Calculated properties

formula	symmetry	method	result
rhombohedral Li2PdCu2	No. 166	DFT-PBEsol	unit cell volume (hexagonal axes) 190.3 Å³; number of formula units Z 3
chalcopyrite MgGeSb2	-	hybrid DFT (HSE06)	unit cell volume (16 atoms) 500.8 Å³
hexagonal Pd2Al3	No. 194	rev-vdW-DF2	cell volume V 172.9 Å³; number of atoms in the cell 10; volume per atom 17.29 Å³
orthorhombic Ni5GeO4(BO3)2	No. 62	r²SCAN+U	unit cell volume 666.0 Å³; number of atoms in the cell 72
P2Se3	R-3m	r²SCAN+rVV10	unit-cell volume (hexagonal axes, Z = 3) 314.1 Å³
Ca2NiCoN2	Pmmm	DFT (r2SCAN)	volume of the unit cell 88.44 Å³; number of formula units Z 1
tetragonal Ca2Y6Ga3Si	No. 107	hybrid DFT (HSE06)	unit cell volume (Z = 2) 664.5 Å³
orthorhombic YRu2Si2	No. 69	PET-OMAD-S (machine-learned potential)	cell volume 324.5 Å³; number of atoms in the cell 20
monoclinic Ba8Ag2Ga	No. 12	DFT (r2SCAN)	cell volume (22 atoms) 996.4 Å³
tetragonal WO3 (tungsten trioxide)	No. 129	DFT-PBEsol	conventional cell volume (8 atoms) 111.5 Å³
trigonal CdHgSn2S4	No. 156	optB88-vdW	conventional cell volume (8 atoms) 221.4 Å³
tetragonal Ag2ZnGeTe4	No. 82	DFT-PBEsol	volume of the unit cell (16 atoms) 473.6 Å³